First-principles data

MACE-MPA-0 (machine-learned potential) run on MnPt7 (#139) finished: unit cell volume = 247.9 Å³, number of atoms in the cell = 16